* Sc5Ga3 (P63/mcm): r²SCAN unit-cell volume 336.0 Å³, number of atoms in the cell 16
* C8H4N2S2 (P21/c, monoclinic): HSE06+D3 unit-cell volume 387.3 Å³, number of atoms in the cell 32
* ScVO4 (P2/c, monoclinic): r2SCAN+rVV10 unit-cell volume 121.1 Å³, number of atoms in the cell 12, volume per atom 10.09 Å³
* tetragonal BaO2 (I4/mmm, tetragonal): GGA-PBEsol unit-cell volume 97.10 Å³, number of atoms in the cell 6
* Ga2BiSbSe8 (Cmmm, orthorhombic): r²SCAN unit-cell volume (24 atoms) 635.5 Å³, volume per atom 26.48 Å³
* Li6Cl4IBr (Cmmm, orthorhombic): PET-OMat-S (machine-learned potential) unit-cell volume 473.3 Å³, number of atoms in the cell 24
* LaYO4 (Cm): GGA-PBEsol unit-cell volume 165.7 Å³, number of atoms in the cell 12
* NbV3Ir4 (I4/mmm, tetragonal): r²SCAN unit-cell volume (Z = 2) 228.6 Å³
* Bi2SbTe5 (P-3m1, trigonal): r2SCAN+rVV10 unit-cell volume 1641 Å³, number of formula units Z 6
* RuNbN2 (P3m1, trigonal): MACE-MPA-0 (machine-learned potential) unit-cell volume 49.58 Å³, number of atoms in the cell 4
* Ca5(BO3)3F (Cm, monoclinic): r2SCAN+D3 unit-cell volume 447.1 Å³, number of formula units Z 2
* Ag3Ga (P-3m1): LDA unit-cell volume 64.74 Å³, number of atoms in the cell 4
* CsZnP (P63/mmc, hexagonal): GGA-PBEsol unit-cell volume 164.0 Å³, number of atoms in the cell 6
* ordered ZnS0.5Te0.5 (P3m1, trigonal): GGA-PBEsol unit-cell volume (4 atoms) 93.69 Å³
* CaGa3Si (I4mm, tetragonal): GGA-PBE unit-cell volume (Z = 2) 207.2 Å³, volume per atom 20.72 Å³
* FeRu2In (R-3m): HSE unit-cell volume (hexagonal axes) 177.6 Å³, number of atoms in the cell 12
* GdScO3 (P3m1): LAK unit-cell volume 65.41 Å³, number of formula units Z 1
* AgAlSnS4 (C2): PET-OMAD-S (machine-learned potential) unit-cell volume 966.7 Å³, number of formula units Z 6
* ordered Zr0.5Ti0.5O2 (P2/c, monoclinic): SevenNet-l3i5 (machine-learned potential) unit-cell volume (12 atoms) 132.2 Å³
* Na2HCl (P4/mmm, tetragonal): LDA unit-cell volume (4 atoms) 72.94 Å³, volume per atom 18.23 Å³
* Sc3N2 (P-3m1, trigonal): LDA unit-cell volume (5 atoms) 67.12 Å³
* La5Bi4As (I4/mmm, tetragonal): r2SCAN+rVV10 unit-cell volume (Z = 2) 699.8 Å³, volume per atom 34.99 Å³
* Hf2PS2 (R-3m, rhombohedral): r2SCAN+rVV10 unit-cell volume (hexagonal axes, 15 atoms) 306.1 Å³
* ScLiZnAl (F-43m, cubic): r²SCAN unit-cell volume 256.0 Å³, number of atoms in the cell 16